Calculated properties

At the r²SCAN level, Sr<sub>2</sub>B<sub>2</sub>O<sub>5</sub> (P2<sub>1</sub>/c) (at a temperature of 300 K) shows a frequency below which phonons contribute 50% of κ<sub>L</sub> in 100 nm grains of 54 cm^-1 and a frequency below which phonons contribute 90% of κ<sub>L</sub> in 100 nm grains of 136 cm^-1. At the r²SCAN+rVV10 level, Rb3TaS4 (Pnma) (at 300 K) shows a frequency below which phonons contribute 50% of κ<sub>L</sub> in 100 nm grains of 30 cm^-1 and a frequency below which phonons contribute 90% of κ<sub>L</sub> in 100 nm grains of 83 cm^-1. According to r²SCAN+U, pyrochlore FeF<sub>3</sub> (at a temperature of 600 K) has a frequency below which phonons contribute 50% of κ<sub>L</sub> in 100 nm grains of 62 cm^-1 and a frequency below which phonons contribute 90% of κ<sub>L</sub> in 100 nm grains of 290 cm^-1. At the r²SCAN level, IrScCaO<sub>6</sub> (P-31c) (at a temperature of 300 K) shows a frequency below which phonons contribute 50% of κ<sub>L</sub> in 100 nm grains of 64 cm^-1 and a frequency below which phonons contribute 90% of κ<sub>L</sub> in 100 nm grains of 184 cm^-1.